orthorhombic HfMoCo2Si2 (space group Pmn21); LDA; unit cell volume (12 atoms): 153.5 Å³
cubic perovskite BaBiO3; MACE-MPA-0 (machine-learned potential); volume of the unit cell (5 atoms): 86.56 Å³
hexagonal Tb2PbC (space group P63/mmc); PBEsol; unit cell volume (8 atoms): 180.7 Å³
InLiSn (space group F-43m); HSEsol; unit cell volume (12 atoms): 263.2 Å³; volume per atom: 21.94 Å³
altaite (PbTe); optB86b-vdW; cell volume: 275.3 Å³; number of atoms in the cell: 8; volume per atom: 34.41 Å³
InGa2B2P5 (space group I-4m2); PBEsol; unit cell volume: 343.7 Å³; number of atoms in the cell: 20
tetragonal LaAg2GeSi (space group I4mm); PBEsol; unit-cell volume: 196.3 Å³; number of formula units Z: 2; volume per atom: 19.63 Å³
rhombohedral YNiZn4 (space group R3m); r2SCAN; cell volume (hexagonal axes, 18 atoms): 280.8 Å³
Rh; PBE0; volume of the conventional unit cell (4 atoms): 54.00 Å³
orthorhombic VSnS3Se (space group Ima2); r2SCAN; unit cell volume (Z = 4): 535.0 Å³
EuMg(CO3)2 (space group R32); r2SCAN; unit cell volume (hexagonal axes): 345.6 Å³; number of formula units Z: 3; volume per atom: 11.52 Å³
Sr5MgS6 (space group C2/m); PBEsol; volume of the unit cell (24 atoms): 602.4 Å³
tetragonal B4AsSb3 (space group I-42m); PBEsol+D3; cell volume (Z = 2): 269.7 Å³
CsGeI3 (space group R3m); r2SCAN-L; unit-cell volume (hexagonal axes, 15 atoms): 668.2 Å³; volume per atom: 44.55 Å³
tetragonal BaRuRhP2 (space group I-4m2); HSEsol; conventional cell volume (10 atoms): 191.5 Å³
cubic ZrO2; PBE; cell volume (Z = 4): 132.8 Å³
rhombohedral Ti2NbB6 (space group R-3m); PBE; unit cell volume (hexagonal axes): 239.0 Å³; number of atoms in the cell: 27; volume per atom: 8.851 Å³
cubic Cs2TlBiF6 (space group Fm-3m); LDA; cell volume: 863.1 Å³; number of atoms in the cell: 40
La8PtUTa6O32 (space group P1); r2SCANh; conventional cell volume (48 atoms): 663.4 Å³; volume per atom: 13.82 Å³
hexagonal YGa2 (space group P6/mmm); PBE; unit cell volume: 63.38 Å³; number of atoms in the cell: 3; volume per atom: 21.13 Å³
rhombohedral Cs2SrS2O8 (space group R-3m); PBEsol; unit cell volume (hexagonal axes): 638.9 Å³; number of formula units Z: 3
tetragonal LaYAl2 (space group P4/mmm); r2SCAN+SOC; unit cell volume (Z = 1): 102.0 Å³
triclinic Li3Mn2(P2O7)2 (space group P1); r2SCAN; unit cell volume: 268.2 Å³; number of atoms in the cell: 23
orthorhombic Li5NI2 (space group Immm); PET-OMAD-S (machine-learned potential); volume of the conventional unit cell (16 atoms): 315.3 Å³